CaNi2Si2 (101) (No. 139), terminated by half a plane of Ca, with Ni beneath / r²SCAN / work function 2.72 eV
Ba4I4S (No. 12) / r2SCAN+rVV10 / lightness in the CIE L*a*b* color space 25 / CIE a* 6 / b* coordinate in CIELAB colour space -9 / colour coordinate C* (CIELAB) 11
IrO12Sc6 (No. 148) / r²SCAN / stiffness coefficient c11 266 GPa / stiffness coefficient c12 141 GPa / stiffness coefficient c13 120 GPa / stiffness coefficient c33 307 GPa / stiffness coefficient c44 95.8 GPa / stiffness coefficient c14 -20.1 GPa
SrZnF4 (I41/a), (101) surface, ending in SrF over F, from the bulk band edges / HSE / conduction band minimum below the vacuum level 0.77 eV
Y2Zn2NiPtGe4 (C222) / r²SCAN / DOS within ~0.4 eV of E_F 0.219 states/eV per atom / highest zone-center phonon frequency of the computed cell 275.8 cm^-1 / mixing enthalpy with respect to I-4m2 YZnNiGe2 and I-4m2 YZnPtGe2 -5.061 meV atom⁻¹
H4KPd2Rb3 (No. 38), -0.8% uniaxial strain along [010] / HSE / longest Pd–X distance (X = first-shell neighbor) 1.710 Å / mean transverse normal strain 0.158 %
AsBa2LaO6 (No. 12) / MACE-MPA-0 (machine-learned potential) (remark: without LO-TO splitting) / highest phonon wavenumber at q = 0 (without LO–TO splitting) 677 cm^-1
ordered Hg0.6Zn0.4Te (No. 119) / BLYP (remark: without LO-TO splitting) / highest phonon wavenumber at q = 0 (without LO–TO splitting) 168 cm^-1